Calculated properties

Ba3RhSe5 in P21/m by DFT (r2SCAN) => calculated E_gap 0.00 eV
Ag8Se6Sr in R-3 by hybrid DFT (HSE06) => calculated E_gap 0.00 eV
Ge11Sn in C222, under biaxial strain of -0.5% in the (010) plane by DFT (r2SCAN) (remark: doubtful: the gap is so narrow that the bands may be crossed or inverted) => calculated E_gap 0.03 eV
312 MAX phase C2GeTi3, biaxially strained by +1.6% in the (0001) plane, cell otherwise fixed by HISS+SOC => calculated E_gap 0.00 eV; vs experiment: unstrained C2GeTi3 (MAX phase, P63/mmc): band gap 0 eV (a metal, no gap)
orthorhombic GaO5ScSr2 by hybrid DFT (HSE06) => calculated E_gap 4.51 eV
AgAu2Cu2 in C2/c, under biaxial strain of -0.75% in the (001) plane by v2-sregTM => calculated E_gap 0.00 eV
Sc6CO2N3 in C2/m by DFT (r2SCAN) => calculated E_gap 0.00 eV
NbSe5V in C2 by HSE12s => calculated E_gap 0.00 eV